First-principles data

Within PBEsol, VYO$_4$ [I4$_1$/amd, No. 141] is found to have a unit cell volume of 315.2 Å³, a number of formula units Z of 4 and a volume per atom of 13.14 Å³. Cr$_2$C [Pnnm, No. 58] was studied in r²SCAN, where its unit cell volume (6 atoms) equals 63.54 Å³ and its volume per atom equals 10.59 Å³. Al$_2$Pr$_2$Ge [Immm, No. 71] was studied in r²SCAN, where its unit cell volume equals 243.7 Å³ and its number of atoms in the cell equals 10. LaB$_8$ [P6/mmm, No. 191] was studied in HSE06, where its unit cell volume (Z = 1) equals 138.4 Å³. L12 Co$_3$Cr was studied in PBEsol (remark: doubtful), where its unit cell volume equals 40.91 Å³ and its number of formula units Z equals 1. Within r²SCAN, NiGe [P213] is found to have a unit cell volume of 101.9 Å³ and a number of formula units Z of 4. V5S4 [I4/m] was studied in r²SCAN, where its unit cell volume (18 atoms) equals 252.5 Å³. BaSrSi4 [F-43m] was studied in HSE06, where its unit cell volume (24 atoms) equals 583.2 Å³ and its volume per atom equals 24.30 Å³. Within r2SCAN+rVV10, ThSiTe [I4/mmm, No. 139] is found to have a unit cell volume (12 atoms) of 318.7 Å³. Within HSEsol, Ga$_8$Ag$_8$Te$_7$SeS$_8$ [P1, No. 1] is found to have a unit cell volume of 789.1 Å³ and a number of atoms in the cell of 32. ZnCN$_2$ [R$\bar{3}$m, No. 166] was studied in LDA, where its unit cell volume (hexagonal axes) equals 120.0 Å³ and its number of formula units Z equals 3. Within r²SCAN, Al$_3$InY$_2$ [P6$_3$/mmc, No. 194] is found to have a unit cell volume of 256.4 Å³ and a number of formula units Z of 2. Within HSE06, tetragonal SnSrO$_3$ is found to have a unit cell volume (Z = 4) of 264.5 Å³. Be$_3$P$_2$ [R32, No. 155] was studied in r2SCAN+rVV10, where its unit cell volume (hexagonal axes) equals 187.5 Å³ and its number of atoms in the cell equals 15. Mo$_4$Zr$_3$Hf$_3$N$_6$S$_8$Br$_3$F$_3$ [P3, No. 143] was studied in r²SCAN, where its unit cell volume equals 538.8 Å³ and its number of atoms in the cell equals 30. Within r²SCAN, PbK$_4$O$_4$ [Cmcm, No. 63] is found to have a unit cell volume of 754.9 Å³, a number of formula units Z of 4 and a volume per atom of 20.97 Å³.